When FeGa2Se4 in #164 is calculated with r2SCAN+rVV10, the cell volume (Z = 1) is 162.4 Å³ and the volume per atom is 23.20 Å³.

We ran rev-vdW-DF2 on In2B4PSb5 in #156 and found that its cell volume is 260.6 Å³ and its number of formula units Z is 1.